compound & space group & system & theory & neptunium isomer shift referenced to NpAl2 [mm/s] \\
\hline
K2NpCl7 & C2/c, No. 15 & 237Np Mössbauer resonance & r2SCAN & -22 \\